Simulation summary

| crystal | space group | case | theory | cleavage energy Ecl [J/m2] |
|---|---|---|---|---|
| ZrSe₂ | P6̄m2 | isolated sheet, 3-layer slab | r2SCAN+D3(BJ) | 0.65 |
| Mo₂WSe₃Te₃ | Cm | isolated sheet, 1L nanosheet | r2SCAN+D3(BJ) | 0.43 |
| ZrTeS4 | C2/m | sheet, 2 layers | PET-MAD-S 1.6+D3(BJ) (machine-learned potential) | 0.34 |
| ZrS3 | P21/m | sheet, 2 layers | r2SCAN+D3(BJ) | 0.38 |